First-principles data

We ran hybrid DFT (HSE06) on La2Ni3Ge [P-6m2, #187] (biaxially strained by -1% in the (0001) plane) and found that its frequency of the lowest Γ-point optical mode (negative values denote imaginary frequencies) is 73.33 cm-1.